Computed values

We ran r2SCAN meta-GGA on Ta4InSe4S4 (space group F-43m) and found that its cohesive energy is 5.33 eV/atom and its formation energy with spin-orbit coupling is -1.013 eV/atom.

When NpHBr2 (space group P6_3/mmc) is calculated with r²SCAN+rVV10, the cohesive energy is 4.06 eV/atom, the density is 6.96 g/cm³ and the formation energy with spin-orbit coupling is -1.452 eV/atom.

When MgRbH2F (space group P4/mmm) is calculated with AFQMC, the cohesive energy is 3.000 eV/atom.